Q: What does r²SCAN+rVV10 with HSE06 band edges give for CsAu(110) covered by BaTiSi3O9(0001)?
A: The Ev(BaTiSi3O9) - Ev(CsAu) is -3.89 eV and the Ec(BaTiSi3O9) - Ec(CsAu) is 0.11 eV.

Task: estimate the r²SCAN+rVV10 with HSE06 band edges result for P-3m1 BaMg2P2(10-11) on P-3m1 BaMg2Sb2(0001).
Answer: Ev(BaMg2P2) - Ev(BaMg2Sb2) -0.385 eV and Ec(BaMg2P2) - Ec(BaMg2Sb2) 0.205 eV

Task: estimate the r²SCAN+rVV10 with HSE06 band edges result for SrZn2P2(10-11) covered by LaCuOS(001).
Answer: Ev(LaCuOS) - Ev(SrZn2P2) -0.647 eV and Ec(LaCuOS) - Ec(SrZn2P2) 0.764 eV

Task: estimate the r²SCAN+rVV10 with HSE06 band edges result for Y2S3(10-1) covered by SrAs(10-10).
Answer: Ev(SrAs) - Ev(Y2S3) 1.71 eV and Ec(SrAs) - Ec(Y2S3) -0.06 eV

Q: What does r²SCAN+rVV10 with HSE06 band edges give for Ba2ZnN2(110) covered by MgB7(011)?
A: The Ev(MgB7) - Ev(Ba2ZnN2) is 0.277 eV and the Ec(MgB7) - Ec(Ba2ZnN2) is 1.25 eV.

Q: What does r²SCAN+rVV10 with HSE06 band edges give for CuAlTe2(001) covered by Ba2PbO4(001)?
A: The Ev(Ba2PbO4) - Ev(CuAlTe2) is -0.84 eV and the Ec(Ba2PbO4) - Ec(CuAlTe2) is -0.55 eV.

Task: estimate the r²SCAN+rVV10 with HSE06 band edges result for P63mc MgTe(10-10) on Fm-3m SrO(100).
Answer: Ev(MgTe) - Ev(SrO) 1.58 eV and Ec(MgTe) - Ec(SrO) -0.08 eV

Task: estimate the r²SCAN+rVV10 with dielectric-dependent hybrid r²SCAN band edges result for F-43m BeTe(100) on F-43m GaAs(100), fit 2.
Answer: Ev(BeTe) - Ev(GaAs) -0.05 eV

Q: What does r²SCAN+rVV10 with HSE06 band edges give for PbSe(111) covered by MoSe2(0001)?
A: The Ev(MoSe2) - Ev(PbSe) is -1.09 eV.

Task: estimate the r²SCAN+rVV10 with HSE06 band edges result for Mg3NF3(100) covered by AlSb(110).
Answer: Ev(AlSb) - Ev(Mg3NF3) 3.09 eV and Ec(AlSb) - Ec(Mg3NF3) -0.833 eV

Q: What does r²SCAN+rVV10 with HSE06 band edges give for F-43m AlSb(111)B on I4/mcm BaTe2(100)?
A: The Ev(AlSb) - Ev(BaTe2) is 0.22 eV and the Ec(AlSb) - Ec(BaTe2) is 0.69 eV.

Task: estimate the r²SCAN+rVV10 with HSE06 band edges result for Ca4Sb2O(001) covered by SrMoO4(112).
Answer: Ev(SrMoO4) - Ev(Ca4Sb2O) -4.15 eV and Ec(SrMoO4) - Ec(Ca4Sb2O) -0.335 eV

Task: estimate the r²SCAN+rVV10 with HSE06 band edges result for AlInAs2(001) [zincblende (100)] covered by AcOBr(001).
Answer: Ev(AcOBr) - Ev(AlInAs2) -2.79 eV and Ec(AcOBr) - Ec(AlInAs2) 0.994 eV

Task: estimate the r²SCAN+rVV10 with HSE06 band edges result for P212121 BaSiO3(001) on I4/mmm Bi2O2Se(112).
Answer: Ev(BaSiO3) - Ev(Bi2O2Se) -2.21 eV

Q: What does r²SCAN+rVV10 with HSE06 band edges give for BaO2(001) covered by SrO2(001)?
A: The Ev(SrO2) - Ev(BaO2) is -0.292 eV and the Ec(SrO2) - Ec(BaO2) is 0.556 eV.

Task: estimate the r²SCAN+rVV10 with HSE06 band edges result for Pna21 ZnSiN2(010) on P42/nmc HfO2(100), fit 2.
Answer: Ev(ZnSiN2) - Ev(HfO2) 1.97 eV and Ec(ZnSiN2) - Ec(HfO2) 0.549 eV

Q: What does r²SCAN+rVV10 with HSE06 band edges give for TiO2(112) (I4_1/amd) covered by Sr2Sn(001)?
A: The Ev(Sr2Sn) - Ev(TiO2) is 3.47 eV and the Ec(Sr2Sn) - Ec(TiO2) is 0.40 eV.

Q: What does r²SCAN+rVV10 with HSE06 band edges give for HfS2(0001) covered by LiRhO2(0001)?
A: The Ev(LiRhO2) - Ev(HfS2) is 0.379 eV and the Ec(LiRhO2) - Ec(HfS2) is 1.92 eV.

Q: What does r²SCAN+rVV10 with HSE06 band edges give for trigonal Si3N4(10-10) covered by SrMoO4(001)?
A: The Ev(SrMoO4) - Ev(Si3N4) is -2.97 eV and the Ec(SrMoO4) - Ec(Si3N4) is -3.93 eV.

Q: What does r²SCAN+rVV10 with HSE06 band edges give for TlBr(110) covered by TiPtSn(110)?
A: The Ev(TiPtSn) - Ev(TlBr) is 1.28 eV and the Ec(TiPtSn) - Ec(TlBr) is 0.632 eV.

Q: What does r²SCAN+rVV10 with HSE06 band edges give for SrCO3(101) covered by ferroelectric orthorhombic ZrO2(100)?
A: The Ev(ZrO2) - Ev(SrCO3) is 0.38 eV and the Ec(ZrO2) - Ec(SrCO3) is -0.53 eV.

Task: estimate the r²SCAN+rVV10 with HSE06 band edges result for InAs(110) covered by Bi2Se3O10(11-1).
Answer: Ev(Bi2Se3O10) - Ev(InAs) -2.26 eV

Q: What does HSE06 give for F-43m SiGe(110) on F-43m GaP(110) (remark: not checked against measurements)?
A: The Ev(SiGe) - Ev(GaP) is 0.90 eV.

Task: estimate the r²SCAN+rVV10 with HSE06 band edges result for R-3m TlBiS2(0001) on R-3m RbHoSe2(0001) (remark: 4f levels left out).
Answer: Ev(TlBiS2) - Ev(RbHoSe2) 0.85 eV

Task: estimate the r²SCAN+rVV10 with HSE06 band edges result for Te2O5(001) covered by PbO(100).
Answer: Ev(PbO) - Ev(Te2O5) 2.60 eV and Ec(PbO) - Ec(Te2O5) 2.16 eV

Task: estimate the r²SCAN+rVV10 with HSE06 band edges result for AlInP2(100) [zincblende (110)] covered by LaOF(100).
Answer: Ev(LaOF) - Ev(AlInP2) -2.82 eV and Ec(LaOF) - Ec(AlInP2) 1.39 eV

Q: What does r²SCAN+rVV10 with HSE06 band edges give for K3Bi(0001) covered by hexagonal MoS2(0001)?
A: The Ev(MoS2) - Ev(K3Bi) is -0.98 eV.

Task: estimate the r²SCAN+rVV10 with HSE06 band edges result for KCuO2(110) covered by ZnO(10-10).
Answer: Ev(ZnO) - Ev(KCuO2) 1.17 eV and Ec(ZnO) - Ec(KCuO2) 0.75 eV

Task: estimate the r²SCAN+rVV10 with dielectric-dependent hybrid r²SCAN band edges result for AgInSe2(110) covered by cubic CdSe(110) (remark: not checked against measurements).
Answer: Ev(CdSe) - Ev(AgInSe2) -0.46 eV and Ec(CdSe) - Ec(AgInSe2) 0.25 eV

Q: What does r²SCAN+rVV10 with HSE06 band edges give for ZnO(0001)B covered by MoSe2(0001), fit 2?
A: The Ev(MoSe2) - Ev(ZnO) is 0.714 eV and the Ec(MoSe2) - Ec(ZnO) is -0.406 eV.

Q: What does r²SCAN+rVV10 with HSE06 band edges give for K2HgO2(101) covered by GaO2H(100)?
A: The Ev(GaO2H) - Ev(K2HgO2) is -1.57 eV and the Ec(GaO2H) - Ec(K2HgO2) is 0.670 eV.

Q: What does r²SCAN+rVV10 with HSE06 band edges give for Pnma LaGaO3(100) on Pnma GdGaO3(001) (remark: 4f levels left out)?
A: The Ev(LaGaO3) - Ev(GdGaO3) is -0.183 eV and the Ec(LaGaO3) - Ec(GdGaO3) is -0.502 eV.